Simulation summary

AgAlGeSe4 (I-4), start: r²SCAN / G0W0@r2SCAN / lowest direct r2SCAN+G0W0 bandgap 2.78 eV / offset of the smallest direct gap above the band gap in G0W0 starting from r2SCAN 0.16 eV